When the (001) surface of HfTi4C2N3 (C2/m) (14.5 Å film) is calculated with PBEsol, the computed bandgap energy is 0.00 eV.
We ran HSE06 on Ba2CuAuN (P21/m) and found that its computed bandgap energy is 0.00 eV.
When Se3S2 (Cc) is calculated with r2SCAN+rVV10, the computed bandgap energy is 1.76 eV.
When In3AlP3Sb (#25) ((100) biaxial strain, ε = +1%) is calculated with PBEsol, the computed bandgap energy is 0.32 eV.
When TiNb3B4 (#8) is calculated with optB86b-vdW, the computed bandgap energy is 0.00 eV.
When Cu2AlTe3 (#9) is calculated with r2SCAN+rVV10, the computed bandgap energy is 0.00 eV.
When CoPt3O6 (#65) is calculated with HSE06, the computed bandgap energy is 1.28 eV.
We ran HSE06 on Cs5Au4Br (Immm) and found that its computed bandgap energy is 2.81 eV.
We ran HSE06 on Sc2BiSb (#156) (SL with (m, n) = (2, 2)) and found that its computed bandgap energy is 0.00 eV.
When ZnGaAlS2O2 (#5) ((001) biaxial strain, ε = -1%) is calculated with HSE06, the computed bandgap energy is 2.51 eV.
We ran GAM on a (100)-oriented surface of MnNi3 (#139) (film thickness 8.8 Å) and found that its computed bandgap energy is 0.00 eV. When bulk MnNi3 (ordered fcc, Pm-3m) is measured, the band gap is 0 eV (metallic, no gap).
When Sr8La3Ru3O21 (#1) is calculated with HSE06, the computed bandgap energy is 0.88 eV.
We ran r2SCANh on Gd2Nb2O7 (#227) and found that its computed bandgap energy is 0.92 eV.
When Cd2HgZnSe4 (#8) (+1.6% biaxial strain in (001), no Poisson relaxation) is calculated with HSE06, the computed bandgap energy is 1.02 eV.
We ran HSE06 on CrHfF6 (I4/mmm) (spins alternating (101) planes) and found that its computed bandgap energy is 4.18 eV.
We ran HSE06 on Cs2CoO3 (Cmce) and found that its computed bandgap energy is 3.05 eV.
When NdPd2Ge2 (#139) is calculated with PBEsol+SOC, the computed bandgap energy is 0.00 eV.
We ran HSE06 on LiPdCu6 (#129) (SL with (m, n) = (2, 2)) and found that its computed bandgap energy is 0.00 eV.
We ran HSE06 on K2Ag2ZrS4 (#21) and found that its computed bandgap energy is 2.85 eV.
We ran r2SCAN+rVV10 on AuGaSe2 (#5) and found that its computed bandgap energy is 1.34 eV.
When C24H30Cl2N2O6 (#2) is calculated with HSE06, the computed bandgap energy is 4.71 eV.
We ran HSE06 on AuIn2SnBi (#156) ((0001) biaxial strain, ε = -1.5%) and found that its computed bandgap energy is 0.00 eV.
We ran an optimally tuned hybrid with spin-orbit coupling on AgGaMo2O8 (#15) and found that its computed bandgap energy is 3.21 eV.
We ran r2SCAN on Nb4Sn3 (I4/mmm) and found that its computed bandgap energy is 0.00 eV.